{"formula": "Dy2SnS5", "sg": "Pbam, No. 55", "case": "absolute temperature 600 K", "xc": "r²SCAN", "frequency below which heat is carried (50%) [cm-1]": 48, "frequency below which heat is carried (90%) [cm-1]": 147}
{"formula": "FeIn2PuO8", "sg": "Cmmm", "case": "at 300 K", "xc": "r2SCAN+U", "frequency below which heat is carried (50%) [cm-1]": 63, "frequency below which heat is carried (90%) [cm-1]": 206}